Task: estimate the MACE-MPA-0 (machine-learned potential) result for Al₂YLaO₆ (space group #121).
Answer: unit cell volume 215.8 Å³, number of formula units Z 2 and volume per atom 10.79 Å³

Q: What does r²SCAN+rVV10 give for RuIrO5 (space group P-1)?
A: The volume of the unit cell (Z = 2) is 146.3 Å³.

Task: estimate the r2SCAN result for columbite-type MgV2O6 (space group Pbcn).
Answer: unit-cell volume (Z = 4) 362.2 Å³ and volume per atom 10.06 Å³

Task: estimate the MACE-MPA-0 (machine-learned potential) result for Hg₃MgS₂Se₂ (space group #160).
Answer: conventional cell volume (hexagonal axes) 672.4 Å³, number of formula units Z 3 and volume per atom 28.02 Å³

Task: estimate the PET-OMAD-S+D3(BJ) (machine-learned potential) result for half-Heusler IrTiSb (space group #216).
Answer: volume of the unit cell 220.9 Å³ and number of formula units Z 4

Q: What does r2SCAN give for HgCd₂C₃N₆ (space group #12)?
A: The conventional cell volume (24 atoms) is 326.5 Å³.

Q: What does SevenNet-0 (machine-learned potential) give for vacancy-ordered double perovskite Rb₂SeBr₆?
A: The volume of the conventional unit cell (Z = 4) is 1285 Å³ and the volume per atom is 35.69 Å³.

Q: What does BLYP+D3 give for ZnCdMg₂O₄ (space group #8)?
A: The unit-cell volume is 216.9 Å³ and the number of formula units Z is 2.

Task: estimate the PBEsol result for Lu₄Y₃GdO₁₂ (space group #6).
Answer: conventional cell volume 266.7 Å³, number of formula units Z 1 and volume per atom 13.34 Å³

Q: What does MACE-MPA-0 (machine-learned potential) give for TlTe (space group I4/mcm)?
A: The unit cell volume is 571.0 Å³, the number of atoms in the cell is 16 and the volume per atom is 35.69 Å³.

Task: estimate the PET-OMAD-S (machine-learned potential) result for Nb₃Ta (space group #225).
Answer: cell volume V 281.4 Å³ and number of formula units Z 4

Task: estimate the SevenNet-l3i5 (machine-learned potential) result for CaCsCO₃F (space group #187).
Answer: volume of the unit cell (Z = 1) 117.0 Å³

Q: What does r2SCAN give for HgO (mercuric oxide) (space group #139)?
A: The volume of the conventional unit cell is 57.36 Å³ and the number of atoms in the cell is 4.

Task: estimate the optB86b-vdW result for GaAs (gallium arsenide).
Answer: cell volume V (Z = 4) 185.5 Å³ and volume per atom 23.19 Å³

Task: estimate the optB86b-vdW result for TiS₃ (titanium trisulfide) (space group #11).
Answer: unit cell volume (Z = 2) 147.1 Å³

Q: What does r²SCAN+U give for Ni₃OF₅ (space group #38)?
A: The volume of the conventional unit cell is 396.7 Å³ and the number of atoms in the cell is 36.

Q: What does r2SCAN give for PbLi₂Se₂ (space group #164)?
A: The unit-cell volume (Z = 1) is 114.3 Å³.

Q: What does r2SCAN give for Sn₄Zr₅ (space group #193)?
A: The unit cell volume (18 atoms) is 401.8 Å³.

Q: What does PBE give for AlLi₈ (space group #164)?
A: The unit cell volume (Z = 1) is 165.7 Å³.

Q: What does PBEsol give for Cd4STe3 (space group Cm)?
A: The conventional cell volume (16 atoms) is 504.8 Å³.

Task: estimate the r2SCAN result for Ni₉Ra₂B₆ (space group #167).
Answer: unit-cell volume (hexagonal axes, Z = 6) 1266 Å³ and volume per atom 12.41 Å³

Q: What does HSE06 give for AlSc₄SiNO₈ (space group #14)?
A: The cell volume V (Z = 4) is 687.9 Å³ and the volume per atom is 11.46 Å³.

Task: estimate the r²SCAN+rVV10 result for SnNa₄Se₄ (space group #114).
Answer: volume of the conventional unit cell (Z = 2) 475.4 Å³

Q: What does SCAN give for auricupride (AuCu₃)?
A: The cell volume (Z = 1) is 51.20 Å³ and the volume per atom is 12.80 Å³.